First-principles data

With r2SCAN + spin-orbit coupling, we obtain for hole-type charge carriers in Sr<sub>2</sub>CaP<sub>4</sub> (#43) (remark: The undoped crystal's own electrons and holes change the coefficient by 10 μV/K or more up to 10¹⁸ per cm³ at 900 K, and the second set's often at heavier doping and lower temperature too. Those values hang on the gap, and on giving electrons and holes the same relaxation time. r2SCAN usually makes a gap too narrow. HSE06 gives these bands a gap of 1.50 eV) a largest ratio of power factor to scattering time at 300 K of 16 ×10¹⁰ W/(m K² s), a largest ratio of power factor to scattering time at 600 K of 25 ×10¹⁰ W/(m K² s) and a largest ratio of power factor to scattering time at 900 K of 30 ×10¹⁰ W/(m K² s).